r2SCAN+rVV10 shifted to the HSE06 gap run on Fr2NbIBr5 in I4mm finished: index of refraction at 589 nm for light polarized perpendicular to the c-axis = 1.99, refractive index n in the crystallographic c direction at λ = 589 nm = 1.92
r2SCAN run on SnNi6Co in P-6m2 finished: interband contribution to ε2 at 0.5 eV = 113, interband contribution to ε2 at 0.75 eV = 71, interband contribution to ε2 at 1 eV = 48, interband contribution to ε2 at 1.25 eV = 37, interband contribution to ε2 at 1.5 eV = 34, interband contribution to ε2 at 2 eV = 22
HSEsol run on CuGeAsSe in R3m finished: atomic volume = 21.2 Å³/atom
r2SCAN+rVV10 run on RhTe6Br3 in R-3c finished: shortest Rh–Te distance = 2.68 Å, shortest Te–Br distance = 2.93 Å
r2SCAN run on Al4Ag6Ni5Cu in Fmm2 finished: atomic volume = 13.9 Å³/atom
r2SCAN run on CaLa2Cu2 in P4/mbm finished: nearest-neighbour Cu–Cu distance = 2.80 Å, shortest La–Cu distance = 3.04 Å, shortest Ca–Cu distance = 3.32 Å
HSE06 + spin-orbit coupling run on Au3CsS2 in P-3m1, conduction-band electrons finished: highest power factor normalised by the relaxation time at room temperature with a Seebeck coefficient of magnitude no less than 100 microvolts per K = 12 ×10¹⁰ W/(m K² s)
r2SCAN run on AlZr3O in Cmcm finished: absorption cross section per particle volume (C_abs/V) for a small sphere immersed in water, 400 to 700 nm = 15 μm²/μm³, absorption cross section per particle volume (C_abs/V) for a small sphere immersed in water, 700 to 1350 nm = 6.8 μm²/μm³
r2SCAN run on CoIr2Pd in R-3m finished: ε1 at 633 nm = -27, imaginary relative permittivity (2nk) at 633 nm = 27
r2SCAN run on RhSr in P6_3/mmc finished: nearest-neighbour Rh–Rh distance = 2.42 Å, shortest Sr–Rh distance = 3.19 Å
PET-OMat-S (machine-learned potential) run on MoTi3C3N in R3m finished: elastic stiffness constant C44 = 187.4 GPa, Poisson's ratio from the Hill-averaged bulk and shear moduli = 0.232, longitudinal acoustic velocity (polycrystalline average) = 9.194 km s⁻¹, S-wave velocity of the polycrystalline material = 5.428 km s⁻¹, θD^el = 828.6 K
r2SCAN+rVV10 run on PbNa4Si2Te6 in C2 finished: mean Na Bader volume = 10.4 Å^3, mean Pb Bader volume = 28.0 Å^3, mean Si Bader volume = 15.9 Å^3, mean Te Bader volume = 49.3 Å^3
r2SCAN run on Mg2PdPt6 in P42/mnm finished: interband contribution to ε2 at 3 eV = 14, interband contribution to ε2 at 5 eV = 4.8
r2SCAN+rVV10 with HSE06 band edges run on HfS2 in P6_3/mmc, O_S defect, growth conditions giving the lowest defect formation energy finished: formation energy with the Fermi level at midgap = 0.58 eV
r2SCAN run on ZrS2 in Fd-3m finished: electron DOS mass mde = 0.57 m0, conduction-band effective DOS at room temperature = 1.1e+19 cm^-3, energy separation to the next conduction band = 0.00 eV, mh* = 1.0 m0, mdh* = 2.3 m0, effective density of states in the valence band at room temperature = 8.9e+19 cm^-3
r2SCAN run on Cr4AlAgSe8 in F-43m finished: 4d orbital population per Ag atom (occupied states) = 9.8, occupied Ag 4d band center relative to the valence band maximum = -3.59 eV, 3p orbital population per Al atom (occupied states) = 1.6, 3d orbital population per Cr atom (occupied states) = 4.7, occupied Cr 3d band center relative to the valence band maximum = -2.06 eV, 4p orbital population per Se atom (occupied states) = 4.7
HSE06+D3 run on InSe in P-6m2 finished: calculated lowest direct bandgap = 1.61 eV, calculated band gap in the presence of spin-orbit coupling = 1.58 eV, mass density = 5.24 g/cc, formation energy ΔEcp relative to the most competing phases = 42 meV atom⁻¹; vs observed: InSe (hexagonal layered): smallest direct gap = 1.4 eV; InSe (phase not stated): band gap = 1.2 eV, density = 5.55 g/cm³
r2SCAN run on cubic Sn2K2O3 finished: high-frequency dielectric constant = 4.58, lattice contribution to the permittivity ε_latt = 4.27, index of refraction = 2.14, refractive index anisotropy (Δn) = 0.000, reflectivity below the band gap = 0.132, electronic contribution to the polarizability = 19.0 Å³ per formula unit
r2SCAN run on a-Fe0.59Cr0.25Si0.05B0.11 (remark: a learned potential made the glass; this method failed its lab check) finished: phononic thermal conductivity kph at room temperature = 0.92 W/m-K
r2SCAN+rVV10 run on InK2CsCl4 in P2/m finished: atomic volume = 33.3 Å³/atom
HSE06 + spin-orbit coupling run on Bi3O4F in R-3m, positive charge carriers (holes) finished: Seebeck coefficient at 600 K and a carrier concentration of 1e+18 cm⁻³ = 801 μV/K, Seebeck coefficient at 600 K and a carrier concentration of 1e+19 cm⁻³ = 603 μV/K, Seebeck coefficient at 600 K and a carrier concentration of 1e+20 cm⁻³ = 405 μV/K, Seebeck coefficient at 600 K and a carrier concentration of 1e+21 cm⁻³ = 210 μV/K
r2SCAN+rVV10 with HSE06 band edges run on BiGaO3(001) [Pcca] on top of InGaP2(112) [P-4m2] [zincblende (110)] finished: valence band offset ΔEv (positive if lower in the substrate) = -2.02 eV, conduction band offset ΔEc (positive if lower in the substrate) = -0.862 eV
PBEsol run on CoTa2B2(100) slab in P4/mbm finished: surface energy γ = 3.43 J/m2
r2SCAN run on Na3Mn2ScSe6 in C2/m finished: Fermi-level DOS projected onto Mn 3d orbitals (per eV per Mn atom) = 0.54, Fermi-level DOS projected onto Sc 3d orbitals (per eV per Sc atom) = 0.11, Fermi-level DOS projected onto Se 4p orbitals (per eV per Se atom) = 0.52